First-principles data

AM05 predicts that Hf4CN (space group Cmmm) has a V/N of 15 A^3/atom. r2SCAN+rVV10 gives MoZr2Se3Te3 (space group P3m1) an average DOS within approximately ±0.2 eV of the Fermi level of 0.284 states/eV per atom. r²SCAN predicts that YMnSi2 (space group Cmcm) has a Fermi-level DOS projected onto Y 4d orbitals (per eV per Y atom) of 0.33, a Fermi-level DOS projected onto Mn 3d orbitals (per eV per Mn atom) of 0.43 and a Fermi-level DOS projected onto Si 3p orbitals (per eV per Si atom) of 0.10. r2SCANh gives ScNi2 (space group Fd-3m) a net magnetization of 0.0 μB/atom. r²SCAN predicts that V6MoFe5 (space group Immm) has a modulus of elasticity in shear of 92.8 GPa, an elastic modulus (E) of 221 GPa, a negative ratio of transverse to axial strain of 0.19, a density ρ of 7.26 g/cm^3, a bulk modulus (K) of 120 GPa and a universal anisotropy of 0.01. r2SCAN+SOC gives holes in baddeleyite-type NbON (space group P21/c) a maximum PF/τ at 300 K with a Seebeck coefficient of at least 100 μV/K in magnitude of 13 ×10¹⁰ W/(m K² s). r²SCAN gives Ba4Cu (space group Pm-3m) a minimum Ba–Cu interatomic distance of 3.26 Å and a Ba–Ba nearest-neighbor distance of 4.61 Å. r2SCAN+U+rVV10 shifted to the HSE06 gap predicts that CsFe2PuCl8 (space group C2) has a static refractive index n(0) of 1.69, a high-frequency dielectric constant ε_∞ of 2.85, a refractive index at a wavelength of 589 nm of 1.71, a Δn(λ → ∞) of 0.047, a birefringence at 589 nm of 0.049 and an Abbe number V_d of 34.